Formula & Symmetry & Method & Result \\
\hline
(1 1 0)-oriented Tl$_3$IBr$_2$ surface & No. 123 & HSE06, with the vacuum from r²SCAN+rVV10 & E$_{vac}$ − E$_{VBM}$ (HSE06) 5.86 eV; HSE06 electron affinity of the most stable surface 3.43 eV \\
Cr$_3$Ga & No. 223 & PBEsol & bulk modulus B$_0$ 241 GPa \\
WAsOF$_7$ & No. 11 & r²SCAN+D4 & signed distance to the hull of all other phases (positive above) 16 meV per atom \\
(0 1 0)-oriented OsPtSi surface & No. 62 & r2SCAN & E$_{surf}$ 2.23 J m⁻² \\